Calculated properties

Formula & Space group & System & Functional & Remark & Result \\
\hline
baddeleyite-type HfO$_2$ & - & copper–aluminum complex (Cu$_\text{i}$–Al$_\text{Hf}$) & PBE0 & - & trap level E$_t$ − E$_v$ (3+/2+) 0.58 eV; trap level E$_t$ − E$_v$ (2+/1+) 1.29 eV; trap level E$_t$ − E$_v$ (1+/0) 3.21 eV; trap level E$_t$ − E$_v$ (0/2-) 5.66 eV \\
AlF3 & Cmcm & interstitial F & r2SCAN with HSE06 band edges & - & trap level E$_t$ − E$_v$ (1+/0) 0.54 eV; trap depth E$_c$ − E$_t$ (1+/0) 9.71 eV; trap level E$_t$ − E$_v$ (0/1-) 5.78 eV; trap depth E$_c$ − E$_t$ (0/1-) 4.47 eV \\
α-quartz SiO2 & P3221 & C on Si's site next to Mg on Si's site & r2SCAN & C_Si–Mg_Si(+2) can rearrange into a lower defect; the host may rearrange around C_Si–Mg_Si(+2); the host may rearrange around C_Si–Mg_Si(+1); C_Si–Mg_Si can rearrange into a lower defect & trap level E$_t$ − E$_v$ (2+/1+) -0.26 eV \\
HgMg$_3$Se$_4$ & No. 215 & magnesium self-interstitial & HSE06 & further charges may be stable & trap level E$_t$ − E$_v$ (2+/1+) 2.22 eV; trap depth E$_c$ − E$_t$ (2+/1+) 0.11 eV; trap level E$_t$ − E$_v$ (1+/0) 2.30 eV; trap depth E$_c$ − E$_t$ (1+/0) 0.03 eV \\
InBiS$_3$ & No. 11 & bismuth-site tin & DD-RSH-CAM & - & trap level E$_t$ − E$_v$ (1+/1-) 1.28 eV; trap depth E$_c$ − E$_t$ (1+/1-) 0.80 eV \\
sanmartinite (WZnO$_4$) & - & oxygen-site carbon, Wyckoff position 4g (0.28, 0.39, 0.06) & r2SCAN with HSE06 band edges & further charges may be stable & trap level E$_t$ − E$_v$ (1-/2-) 3.07 eV; trap depth E$_c$ − E$_t$ (1-/2-) 1.32 eV \\
hexagonal CdSe & - & cadmium-site indium & r2SCAN+rVV10 with HSE06 band edges & further charges may be stable & trap level E$_t$ − E$_v$ (1+/0) 1.57 eV; trap depth E$_c$ − E$_t$ (1+/0) 0.02 eV \\
monoclinic GaTe & C2/m & F on Te's site, site 4i at 0.04 0 0.33 & HSE06 & - & trap level E$_t$ − E$_v$ (1+/1-) 0.78 eV; trap depth E$_c$ − E$_t$ (1+/1-) 0.90 eV; trap level E$_t$ − E$_v$ (1-/3-) 1.63 eV; trap depth E$_c$ − E$_t$ (1-/3-) 0.05 eV \\
diamond cubic Si & Fd-3m & S on Si's site next to Se on Si's site & HSE06 & - & trap level E$_t$ − E$_v$ (2+/1+) 0.77 eV; trap depth E$_c$ − E$_t$ (2+/1+) 0.37 eV; trap level E$_t$ − E$_v$ (1+/0) 1.01 eV; trap depth E$_c$ − E$_t$ (1+/0) 0.13 eV \\
high-temperature GeSe$_2$ & - & germanium-site antimony, 4e site (0.16, 0.5, 0.3) & r2SCAN+rVV10 with HSE06 band edges & - & trap level E$_t$ − E$_v$ (1+/0) 1.02 eV; trap depth E$_c$ − E$_t$ (1+/0) 1.42 eV; trap level E$_t$ − E$_v$ (0/1-) 1.52 eV; trap depth E$_c$ − E$_t$ (0/1-) 0.92 eV \\
HgCuAgGeS$_4$ & No. 82 & silver vacancy & r2SCAN with HSE06 band edges & - & trap level E$_t$ − E$_v$ (0/1-) 0.04 eV; trap depth E$_c$ − E$_t$ (0/1-) 0.99 eV \\
Na$_2$Ge$_3$P$_3$ & No. 12 & germanium vacancy, crystallographic site 4i, (x, y, z) = (0.33, 0, 0.24) & r2SCAN with HSE06 band edges & further charges may be stable & trap level E$_t$ − E$_v$ (1+/0) 0.06 eV; trap depth E$_c$ − E$_t$ (1+/0) 1.67 eV; trap level E$_t$ − E$_v$ (0/2-) 1.72 eV; trap depth E$_c$ − E$_t$ (0/2-) 0.01 eV \\
ZnMg$_5$O$_6$ & No. 12 & zinc-site dysprosium & HSE06 & 4f levels left out & trap level E$_t$ − E$_v$ (1+/0) 5.46 eV; trap depth E$_c$ − E$_t$ (1+/0) 0.04 eV \\
Bi$_3$Ag$_{25}$O$_{18}$ & No. 147 & interstitial hydrogen atom & r2SCAN with HSE06 band edges & further charges may be stable & trap level E$_t$ − E$_v$ (1+/1-) 0.99 eV; trap depth E$_c$ − E$_t$ (1+/1-) 0.11 eV \\
Ge$_2$SiS$_4$ & No. 14 & sulfur self-interstitial & HSE06 & - & trap level E$_t$ − E$_v$ (2+/0) 0.35 eV; trap depth E$_c$ − E$_t$ (2+/0) 2.69 eV; trap level E$_t$ − E$_v$ (0/2-) 2.03 eV; trap depth E$_c$ − E$_t$ (0/2-) 1.01 eV \\
Al$_2$CaBa$_2$P$_4$ & No. 12 & aluminum-site magnesium & HSE06 & - & trap level E$_t$ − E$_v$ (0/1-) 0.04 eV; trap depth E$_c$ − E$_t$ (0/1-) 0.97 eV \\
Cu6TaNbSe8 & F-43m & W(Ta) & DD-RSH-CAM & further charges may be stable & trap level E$_t$ − E$_v$ (1+/0) 1.53 eV; trap depth E$_c$ − E$_t$ (1+/0) 1.20 eV; trap level E$_t$ − E$_v$ (0/1-) 2.51 eV; trap depth E$_c$ − E$_t$ (0/1-) 0.23 eV \\
NaYRuH6 & F-43m & Ru on Y's site & HSE06 & - & trap level E$_t$ − E$_v$ (1-/2-) 3.58 eV; trap depth E$_c$ − E$_t$ (1-/2-) 0.37 eV \\
hexagonal GaN & - & gallium-site titanium & DD-RSH-CAM & further charges may be stable & trap level E$_t$ − E$_v$ (1+/0) 3.09 eV \\
Zn$_4$P$_6$ON$_{12}$ & No. 217 & oxygen self-interstitial & r2SCAN with HSE06 band edges & - & trap level E$_t$ − E$_v$ (0/1-) 2.82 eV; trap depth E$_c$ − E$_t$ (0/1-) 1.81 eV; trap level E$_t$ − E$_v$ (1-/2-) 3.12 eV; trap depth E$_c$ − E$_t$ (1-/2-) 1.52 eV \\
Mg2CdZnS4 & I-42m & N on S's site & r2SCAN with HSE06 band edges & - & trap level E$_t$ − E$_v$ (2+/1+) 0.34 eV; trap depth E$_c$ − E$_t$ (2+/1+) 3.12 eV; trap level E$_t$ − E$_v$ (0/1-) 1.11 eV; trap depth E$_c$ − E$_t$ (0/1-) 2.35 eV \\
AlGaCu$_2$Te$_4$ & No. 82 & tellurium-site nitrogen & DD-RSH-CAM & - & trap level E$_t$ − E$_v$ (0/1-) 0.04 eV; trap depth E$_c$ − E$_t$ (0/1-) 1.86 eV \\
amorphous O$_{0.7143}$Ta$_{0.2857}$ & - & tantalum-site platinum, site average & HSE06 & this method failed its lab check; a learned potential made the glass & trap level E$_t$ − E$_v$ (0/1-) 1.53 eV; trap depth E$_c$ − E$_t$ (0/1-) 3.35 eV; trap level E$_t$ − E$_v$ (1-/2-) 3.04 eV; trap depth E$_c$ − E$_t$ (1-/2-) 1.84 eV; trap level E$_t$ − E$_v$ (2-/3-) 2.81 eV; trap depth E$_c$ − E$_t$ (2-/3-) 2.08 eV \\
wurtzite AlN & No. 186 & interstitial titanium atom & HSE06 & - & trap level E$_t$ − E$_v$ (1+/0) 4.69 eV; trap depth E$_c$ − E$_t$ (1+/0) 0.91 eV \\
GaInBaF$_6$ & No. 156 & indium-site erbium & HSE06 & further charges may be stable; 4f levels left out & trap level E$_t$ − E$_v$ (2+/0) 2.49 eV; trap depth E$_c$ − E$_t$ (2+/0) 2.32 eV \\
Mg2(SeO3)F2 & Pnma & interstitial Mg & DD-RSH-CAM & further charges may be stable & trap level E$_t$ − E$_v$ (2+/0) 5.03 eV; trap depth E$_c$ − E$_t$ (2+/0) 4.10 eV \\
ZnBeGe$_2$As$_4$ & No. 82 & beryllium vacancy & r2SCAN with HSE06 band edges & - & trap level E$_t$ − E$_v$ (0/1-) 0.03 eV; trap depth E$_c$ − E$_t$ (0/1-) 1.28 eV; trap level E$_t$ − E$_v$ (1-/2-) 0.10 eV; trap depth E$_c$ − E$_t$ (1-/2-) 1.20 eV \\
sulvanite-type Cu3TaS4 & P-43m & interstitial H & HSE06 & - & trap level E$_t$ − E$_v$ (1+/0) 1.54 eV; trap depth E$_c$ − E$_t$ (1+/0) 1.38 eV; trap level E$_t$ − E$_v$ (0/1-) 1.60 eV; trap depth E$_c$ − E$_t$ (0/1-) 1.32 eV \\
In$_2$BiSe$_4$ & No. 126 & selenium-site fluorine & r2SCAN+rVV10 with HSE06 band edges & - & trap level E$_t$ − E$_v$ (1+/1-) 1.45 eV; trap depth E$_c$ − E$_t$ (1+/1-) 0.84 eV \\
rhombohedral DyOF & - & dysprosium-site hafnium & HSE06 & 4f levels left out & trap level E$_t$ − E$_v$ (1+/0) 5.82 eV; trap depth E$_c$ − E$_t$ (1+/0) 0.84 eV; trap level E$_t$ − E$_v$ (0/1-) 5.86 eV; trap depth E$_c$ − E$_t$ (0/1-) 0.81 eV \\
MoLa$_6$O$_{12}$ & No. 148 & lanthanum-site zirconium & HSE06 & further charges may be stable & trap level E$_t$ − E$_v$ (1+/0) 2.78 eV; trap depth E$_c$ − E$_t$ (1+/0) 0.94 eV \\
α-quartz GeO$_2$ & - & silicon–fluorine complex (Si$_\text{Ge}$–F$_\text{O}$) & r2SCAN & F_O–Si_Ge(-1) has rearranged away from the named sites & trap level E$_t$ − E$_v$ (1+/1-) 3.53 eV \\